Calculated properties

| Formula | Space group | Functional | Remark | Magnetic moment per formula unit [μB] |
|---|---|---|---|---|
| LiBeBO3 | P2_1/c, no. 14 | PBE0 | - | 0.00 |
| Rh2CoAl | Fm-3m, no. 225 | r2SCAN | - | 3.1 |
| TaNb3S2 | P4mm | r2SCAN+rVV10 | - | 0.00 |
| K2NaAlH5 | Pmm2, no. 25 | r2SCAN | - | 0.00 |
| TaMoCo10 | R-3, no. 148 | PBEsol | another spin order may be lower | 9.71 |
| Cs2Cd3Se4 | Ibam, no. 72 | HSE06 | - | 0.00 |
| cobalt dioxide | Cmcm, no. 63 | r2SCAN+U | - | 0.00 |
| LaCo2As2 | I4/mmm, no. 139 | PBEsol | - | 1.65 |
| AgSbTeO2F6 | P2_1/c, no. 14 | r2SCAN | - | 0.00 |
| CaPb2MgO6 | R-3, no. 148 | r2SCAN | - | 0.00 |
| CsFe2Se3 | Cmcm, no. 63 | r2SCAN | other calculations of this phase find no net moment | 5.00 |
| CoNi2Si2 | I4/mmm, no. 139 | PBEsol+SOC | another spin order may be lower | 0.95 |
| Ba8Sr6Pt | R-3, no. 148 | r2SCAN | - | 1.33 |
| ReFeGe | P63/mmc | r2SCAN+SOC | another spin order may be lower | 2.95 |
| CoPO4 | Pnma | r2SCAN | - | 0.00 |
| MnCoP | F-43m, no. 216 | PBE | - | 3.0 |